formula  symmetry  system  functional  remark  result
monoclinic Ca$_2$Ir$_2$Si  C2/c, No. 15  holes  r2SCAN + SOC  The undoped crystal's own electrons and holes change the coefficient by 10 μV/K or more up to 10²¹ per cm³ at 300 K, up to 10²¹ at 600 K and up to 10²¹ at 900 K, and the second set's often at heavier doping and lower temperature too. Those values, of which some even have their sign reversed, hang on the overlap, and on giving electrons and holes the same relaxation time. HSE06 gives these bands no gap  600 K Seebeck coefficient when doped to 1e+18 carriers per cubic centimeter -16 μV/K; 600 K Seebeck coefficient when doped to 1e+19 carriers per cubic centimeter -16 μV/K; 600 K Seebeck coefficient when doped to 1e+20 carriers per cubic centimeter -17 μV/K; 600 K Seebeck coefficient when doped to 1e+21 carriers per cubic centimeter -16 μV/K
interface of gallium antimonide with AlGaSb (87.5% Al), (110) orientation, at the in-plane lattice constant of GaSb  -  -  HSE06 + SOC  -  CBO (Al$_{0.875}$Ga$_{0.125}$Sb relative to GaSb) 0.418 eV; VBO (GaSb relative to Al$_{0.875}$Ga$_{0.125}$Sb) 0.365 eV; calculated E$_g$(GaSb) 0.593 eV; calculated E$_g$(Al$_{0.875}$Ga$_{0.125}$Sb) 1.376 eV
CaIrO$_3$  -  (001) film, ca. 10 Å thick, outermost oxygen exchanged for sulfur  PBEsol  -  E$_{vac}$ − E$_F$ 4.5 eV
orthorhombic LiAlSnO$_4$  Imma, No. 74  -  r2SCAN  -  E$_{hull}$ 57 meV per atom; crystal binding energy relative to isolated atoms 5.27 eV per atom; crystallographic density D$_x$ 4.82 g/cc; formation enthalpy with spin-orbit coupling -2.437 eV per atom
orthorhombic Fe$_2$ZrO$_5$  Cmcm, No. 63  temperature: 300 K  r2SCAN+U  -  phononic part of the thermal conductivity for heat flow along the crystallographic a axis 6.4 W m⁻¹ K⁻¹; lattice thermal conductivity along the b axis 6.0 W m⁻¹ K⁻¹; c-axis phonon thermal conductivity k$_{ph}$ 7.8 W m⁻¹ K⁻¹
orthorhombic HfZrSi$_4$  Amm2, No. 38  -  r2SCAN  -  occupation n_5d per Hf atom 3.4; normalized first moment of the occupied Hf 5d projected density of states about E$_F$ -3.45 eV; occupation n_4d per Zr atom 3.4; normalized first moment of the occupied Zr 4d projected density of states about E$_F$ -3.16 eV; occupation n_3p per Si atom 2.8; normalized first moment of the occupied Si 3p projected density of states about E$_F$ -4.26 eV
sulvanite Cu$_3$NbS$_4$  P$\bar{4}$3m, No. 215  Nb self-interstitial (Nb$_{i}$)  r2SCAN with HSE06 band edges  -  triple donor level (3+/2+) above E$_v$ 0.06 eV; triple donor level (3+/2+) below E$_c$ 2.57 eV; double donor level (2+/+) above E$_v$ 0.89 eV; donor level (+/0) above E$_v$ 1.84 eV; donor level (+/0) below E$_c$ 0.79 eV
tetragonal Y$_2$O$_2$Te  I4/mmm, No. 139  (110) plane strained biaxially by +1.6%  PET-OMAD-S (machine-learned potential)  -  E$_{strained}$ − E$_{unstrained}$ 4.896 meV per atom; average in-plane normal stress (+ tensile, − compressive) 2.468 GPa
tetragonal Mn$_5$ZnGa$_4$  P4/mmm, No. 123  -  r2SCAN  -  modulus of elasticity in shear 57.9 GPa; E-modulus 144 GPa; Poisson's ratio 0.24; crystallographic density D$_x$ 7.30 g/cc; incompressibility K 91.9 GPa; universal anisotropy index A^U 1.0
orthorhombic CaYAl$_3$O$_7$  Cmm2, No. 35  -  r2SCAN  -  energy separation between the two highest valence bands 0.00 eV
tetragonal MgPt$_5$P  P4/mmm, No. 123  Cl replacing P (ClP), 1 of 4 replaced  HSE06  -  electronic density of states near the Fermi level (within about 0.4 eV) 0.308 states/eV per atom
CsInMo2O8  P-3m1  -  r2SCAN  has imaginary modes  most negative phonon frequency -34 cm^-1; frequency of the highest phonon mode 989 cm^-1
Sr3WN4  Pmn21  interstitial W  r2SCAN with HSE06 band edges  further charges may be stable  emission linewidth at 300 K for hole capture by the +1 charge state 0.42 eV
Hf3PtAu2Zn3  P-62m  -  r2SCAN  -  average volume of hafnium atoms by Bader partitioning 14.1 Å³; average volume of platinum atoms by Bader partitioning 23.0 Å³; average volume of gold atoms by Bader partitioning 25.3 Å³; average volume of zinc atoms by Bader partitioning 14.2 Å³
Fm-3m NiSi2(111) on Fd-3m Si(111)  -  -  r2SCAN+rVV10  -  d$_{min}$ (film–substrate) 2.34 Å
In2PbICl5  P1  -  LDA  doubtful: it includes the strain energy of another functional's geometry  E$_f$ -1.1 eV per atom